Calculated properties

crystal; space group; system; functional; near-Fermi-level density of states (DOS, window half-width ≈ 0.4 eV) [states/eV per atom]
orthorhombic Zn3PBi; Pmmm, orthorhombic; pressurized to 16 GPa; LDA; 0.212
tetragonal LiRuSn4; I4/mcm, tetragonal; neutral Li-on-Sn antisite, 24-atom supercell; PBE; 0.438